Simulation summary

[r2SCAN meta-GGA] V2CoGe [P21/m]: E_above_hull = 58 meV atom⁻¹, cohesive energy (E_coh) = 4.77 eV atom⁻¹, density of states at the Fermi energy = 0.68 per eV per atom, unrenormalized Sommerfeld coefficient γ_0 = 6.40 mJ/(mol K²), density = 7.63 g/cm3
[r2SCAN meta-GGA] orthorhombic La2BiCuS5 [Pnma]: heat capacity C_v at 50 K = 73.8 J/(mol K), heat capacity C_v at 100 K = 144.0 J/(mol K), heat capacity C_v at 200 K = 196.2 J/(mol K), heat capacity C_v at 298 K = 210.6 J/(mol K), heat capacity C_v at 600 K = 221.4 J/(mol K), heat capacity C_v at 1000 K = 223.2 J/(mol K)
[r2SCAN meta-GGA] CaPt5Si2 [Immm]: E_above_hull = 48 meV atom⁻¹, cohesive energy (E_coh) = 5.86 eV atom⁻¹, density of states at the Fermi energy = 0.31 per eV per atom, unrenormalized Sommerfeld coefficient γ_0 = 5.84 mJ/(mol K²), density = 13.43 g/cm3, E_form (SOC) = -0.856 eV atom⁻¹
[r2SCAN meta-GGA] glassy Ti55Ta30Cu15 (at.%) (remark: a learned potential made the glass; some cells are partly ordered): DOS at E_F = 1.1 per eV per atom, bare linear-in-T coefficient of the electronic specific heat = 3.0 ×10⁻⁴ k_B/K per atom